Calculated properties

We ran DFT (r2SCAN) on MoFe₂Al intermetallic in Fm3̄m, cubic (remark: not the ground state; doubtful: the cell isn't fully relaxed) and found that its cell volume is 196.6 Å³ and its number of formula units Z is 4. When ZnSnO₂ (zinc tin oxide) in Imma, orthorhombic is calculated with DFT (PBEsol), the cell volume V (16 atoms) is 268.9 Å³. When SrNi₄P₂ (strontium nickel phosphide) in Cmmm, orthorhombic is calculated with DFT (r2SCAN), the unit cell volume (14 atoms) is 208.9 Å³ and the volume per atom is 14.92 Å³. We ran DFT (r2SCAN) on Ir₃Te₅Se in R3, rhombohedral and found that its unit cell volume (hexagonal axes, 27 atoms) is 655.8 Å³. When La₂Mg₅Ag₅ intermetallic in Pmmm, orthorhombic is calculated with DFT (r2SCAN), the cell volume V is 271.1 Å³, the number of formula units Z is 1 and the volume per atom is 22.59 Å³. We ran r2SCAN+D3(BJ)-ATM on ordered Zr₀.₅Hf₀.₅O₂ in P2/c, monoclinic and found that its unit cell volume is 169.5 Å³ and its number of atoms in the cell is 12. When BaAgPbGa₂ intermetallic in Imm2, orthorhombic is calculated with DFT (r2SCAN), the cell volume V is 258.8 Å³ and the number of atoms in the cell is 10. When MgMnF₄ (magnesium manganese fluoride) in Cmmm, orthorhombic is calculated with PET-OMat-S (machine-learned potential), the conventional cell volume (Z = 2) is 151.0 Å³. We ran MACE-MPA-0 (machine-learned potential) on HfSnO₄ (hafnium tin oxide) in Pnc2, orthorhombic and found that its unit-cell volume is 148.3 Å³ and its number of atoms in the cell is 12. When Ir₂NiRuAl₄ intermetallic in Cmmm, orthorhombic is calculated with SevenNet-0 (machine-learned potential), the cell volume V is 213.0 Å³, the number of atoms in the cell is 16 and the volume per atom is 13.31 Å³. When BiMn2O5 in Pbam is calculated with hybrid DFT (HSE06), the volume of the unit cell is 370.9 Å³, the number of formula units Z is 4 and the volume per atom is 11.59 Å³. When columbite magnesium niobate is calculated with hybrid DFT (HSE06), the cell volume (36 atoms) is 406.8 Å³. We ran hybrid DFT (HSE06) on Sc₂SnSb (scandium tin antimonide) in R3̄m, rhombohedral and found that its unit cell volume (hexagonal axes, 12 atoms) is 303.6 Å³. We ran DFT (r2SCAN) on Sr₃PbO₄ (strontium lead oxide) in I4̄3m, cubic and found that its unit cell volume is 1119 Å³ and its number of atoms in the cell is 64. We ran DFT (r2SCAN) on La₂SbS in C2/m, monoclinic and found that its cell volume (8 atoms) is 246.3 Å³ and its volume per atom is 30.79 Å³. We ran DFT (r2SCAN) on LaSnPb₂ intermetallic in P4/mmm, tetragonal and found that its cell volume V is 117.5 Å³ and its number of formula units Z is 1.